DFT results

[r2SCAN] Mn2ZnIn [P4/mmm, tetragonal]: formation energy = -0.05 eV per atom
[r2SCAN] Ca2Pt6BP [Pmmn, orthorhombic]: field gradient Vzz (Ca) = 0.37 ×10²¹ V/m², field gradient's asymmetry (Ca) = 0.25, quadrupole coupling size (Ca) = 0.364 MHz, highest NQR line (Ca) = 0.077 MHz, field gradient Vzz (B) = 0.50 ×10²¹ V/m², field gradient's asymmetry (B) = 0.38
[optB88-vdW] CsKSe [P4/nmm, tetragonal]: formation energy = -1.39 eV per atom
[r2SCAN] Ca6Pd2In [Immm, orthorhombic]: states at the Fermi level per eV per atom of its element (Ca 3d) = 0.46, states at the Fermi level per eV per atom of its element (Pd 4d) = 0.094, states at the Fermi level per eV per atom of its element (In 5s) = 0.028, states at the Fermi level per eV per atom of its element (In 5p) = 0.76
[r2SCAN] CuGeF6 [P-1, triclinic], ε_biax = -1.5% in the (001) plane, all other strains zero: lowest optical phonon at the zone centre (negative if imaginary) = 130.1 cm⁻¹
[r2SCAN and r2SCAN+rVV10] MgCd2ZnSe4 [I-4, tetragonal] (remark: signs depend on the cell's orientation): electrons' part of the Pockels coefficient (r63) = 2.17 pm/V, electrons' part of the Pockels coefficient (r41) = 2.20 pm/V, electrons' part of the Pockels coefficient (r51) = 0.10 pm/V, electrons' part of the Pockels coefficient (r13) = 0.10 pm/V
[vdW-DF3-opt1] COS [R3m, rhombohedral]: elastic constant C33 = 40.10 GPa, elastic constant C44 = 2.92 GPa, Poisson's ratio (Hill average) = 0.270
[r2SCAN] CuCo4GaSe8 [F-43m]: mean phonon frequency (Cu) = 130 cm-1, mean phonon frequency (Co) = 244 cm-1, mean phonon frequency (Ga) = 175 cm-1, mean phonon frequency (Se) = 181 cm-1
[r2SCAN] CrMnRhZn [F-43m, cubic]: mean Bader charge (Cr) = 0.58 e, mean Bader charge (Mn) = 0.46 e, mean Bader charge (Rh) = -1.08 e, mean Bader charge (Zn) = 0.03 e
[r2SCAN with HSE06 band edges] monoclinic Y2O3 [C2/m], Hf on Y's site, site 4i at 0.47 0 0.19, in the growth that favours it most: formation energy with Fermi level at valence band top (charge +1) = -4.28 eV
[r2SCAN+rVV10] a-As26Te50Se24 (remark: a learned potential made the glass): density = 5.189 g/cm³, Young's modulus = 18.2 GPa, mean coordination = 2.33, mean bond length = 2.616 Å, formation energy = 0.0656 eV/atom
[PBEsol] BeCu2 [I4/mmm, tetragonal], fixed BeAu2 cell: resistivity times mean free path, ρλ (in the basal plane) = 8.182 10⁻¹⁶ Ω m², resistivity times mean free path, ρλ (along c) = 9.036 10⁻¹⁶ Ω m²
[r2SCAN+rVV10] As2S5 [Fdd2, orthorhombic], (100) surface, top layer AsS, then S: surface energy = 0.32 J/m²
[r2SCAN with spin–orbit coupling] Ca3Ga3TaSi2O14 [P321], holes (remark: The holes are so heavy that they may hop rather than move in bands, which the calculation assumes): Seebeck coefficient at 900 K (doping 1e+18 per cm³) = 882 μV/K, Seebeck coefficient at 900 K (doping 1e+19 per cm³) = 684 μV/K, Seebeck coefficient at 900 K (doping 1e+20 per cm³) = 486 μV/K, Seebeck coefficient at 900 K (doping 1e+21 per cm³) = 286 μV/K
[r2SCAN] CaPdTe [P6_3/mmc, hexagonal]: states at Fermi level with spin-orbit coupling = 0.004 per eV per atom
[r2SCAN+rVV10 shifted to the HSE06 gap] Sr3PN [Pm-3m, cubic]: direct absorption at 589 nm = 2.9 per μm, efficiency of an ideal solar cell 0.5 μm thick by direct absorption = 24.4 %
[r2SCAN] Y6Ag5Zn [Cmmm, orthorhombic]: resistivity times mean free path along worst axis = 17.9 ×10⁻¹⁶ Ω m²
[HSE06] AgGaSeS [I2_12_12_1, orthorhombic], (011) surface, top layer Ag, then Se, from the bulk band edges: surface ionization energy = 6.00 eV
[HSE06] Pd3Se [P1, triclinic], neutral Se vacancy, supercell size: 32 atoms: density of states within about 0.4 eV of the Fermi level = 0.418 states/eV per atom
[r2SCAN] nevskite (BiSe), Se 3d photoelectron line, reference: 2H-NbSe2, in space group 194: binding energy from the Fermi level = 54.00 eV, binding energy shift = 0.90 eV, initial state part of the shift = 0.92 eV, screening part of the shift = -0.02 eV
[MACE-MPA-0 (machine-learned potential)] BeO2 [Pa-3]: volume = 7.2 Å³ per atom
[r2SCAN+U] MnP3O9 [Cc]: electron mass (at 3° from a) = 8.8 m_e, electron mass (along b) = 29 m_e, electron mass (at 3° from the normal to the ab plane) = 42 m_e
[r2SCAN0, of the electrons alone, at long wavelengths] SrZn2O3 [Immm, orthorhombic]: birefringence = 0.030, refractive index = 1.913
[r2SCAN+rVV10] cubic Nb3Sn(100)/cubic Nb3Te(100) interface: work of separation = 4.90 J/m², shortest distance across = 2.66 Å, contact potential = 0.324 eV
[r2SCAN] LiSr3OsO6 [R-3c], 189Os Mössbauer spectrum: isomer shift against a source of ¹⁸⁹Ir (Os) = -0.25 mm/s
[r2SCAN+D3(BJ)] PtCl3I [C2/m, monoclinic], under biaxial strain of -1.2% in the (001) plane: volume = 25.0 Å³ per atom
[r2SCAN] MgCo2Pb [P4/mmm, tetragonal]: bulk modulus = 129 GPa
[r2SCAN with HSE06 band edges] ordered Hf0.5Zr0.5O2 [Cmmm, orthorhombic], F on the O site, 4g position, fractional coordinates 0.3, 0, 0, growth environment where the defect forms most readily (remark: further charges may be stable): formation energy with Fermi level at valence band top (charge +1) = -4.12 eV, formation energy with Fermi level at valence band top (charge 0) = 0.54 eV, formation energy with Fermi level at valence band top (charge -1) = 5.87 eV
[r2SCAN+rVV10] La6SnS5 [C2/m, monoclinic]: interband ε2 (3 eV) = 5.9, interband ε2 (5 eV) = 4.5
[HSE06] Sr2IrAuC [P4/mmm, tetragonal]: calculated band gap = 0.00 eV
[PBEsol+DMFT] La4PdPt3Si4 [C2, monoclinic]: largest lasting moment of a d shell in the paramagnet = 0.015 μB, largest instantaneous moment of a d shell = 0.740 μB, mass enhancement of the quasiparticles = 1.001
[r2SCAN+U] CeU3O8 [Cmmm]: spin polarisation of current = 100 %